DFT results

With r2SCAN+D3(BJ), we obtain for Hf2TiSe4Te2 (#12) a unit cell volume (Z = 2) of 472.4 Å³.

Calculations on BaCaIn2N2 (#74) with r2SCAN yield a unit cell volume of 511.0 Å³ and a number of atoms in the cell of 24.